Within DFT-r2SCAN, La₃MgN in Pm3̄m is found to have a magnetic moment per atom of 0.00 μ_B/atom.
PrAsO4 in I41/amd was studied in DFT-r2SCAN (remark: 4f moments left out), where its magnetic moment per atom equals 0.00 μ_B/atom.
Within DFT-PBEsol, MnCo₃Ga₄ in P4/mmm (uniaxially strained by +3% along [001]) is found to have a magnetic moment per atom of 0.31 μ_B/atom.
Within HSEsol, AgIn₃Sb₂Te₂ in P4̄m2 is found to have a magnetic moment per atom of 0.00 μ_B/atom.
FeCu3C6N6 in P-31m was studied in SCAN, where its magnetic moment per atom equals 0.06 μ_B/atom.
Within DFT-r2SCAN, Ca7GaNb8F48 in P-1 (remark: the magnetic order is undecided) is found to have a magnetic moment per atom of 0.11 μ_B/atom.
Within vdW-DF-cx+U+SOC, PrIrPt in Imma is found to have a magnetic moment per atom of 0.67 μ_B/atom.
HfCuSn in P6₃mc was studied in DFT-r2SCAN, where its magnetic moment per atom equals 0.00 μ_B/atom.